LDA run on Cu3Au-type VPt3 finished: net moment per formula unit = 1.26 μB
r²SCAN run on V4Co3Os (Im-3m) (remark: another spin order may be lower) finished: net moment per formula unit = 6.65 μB
GGA-PBE run on ZrMoNi11 (Imm2) finished: net moment per formula unit = 0.01 μB
r²SCAN+rVV10 run on BaSi3P2S4 (#15) finished: net moment per formula unit = 0.00 μB